Computed values

Crystal; Space group; Functional; Result
monoclinic Rb3LiTl4Br8; C2/m; r2SCAN+rVV10; "mean Bader atomic volume of rubidium 28.0 Å³; mean Bader atomic volume of lithium 5.1 Å³; mean Bader atomic volume of thallium 34.0 Å³; mean Bader atomic volume of bromine 43.5 Å³"
tetragonal Fr2MoF6; I4/mmm; r2SCAN+U; "mean Bader atomic volume of francium 40.1 Å³; mean Bader atomic volume of molybdenum 10.2 Å³; mean Bader atomic volume of fluorine 16.7 Å³"